| Crystal | Space group | Method | Result |
|---|---|---|---|
| C6H4N2S4 | P21/c | r2SCAN+rVV10 | average electron effective mass 2.10 mₑ |
| U2RhIn8 | P4/mmm | DFT-r2SCAN | volume per atom 24 Å³ per atom |